Task: estimate the DFT (r2SCAN) result for a Pb substitutional on Sn in Pd9Sn2Bi in P4/mmm (substitution level 1/4).
Answer: substitution energy 0.73 eV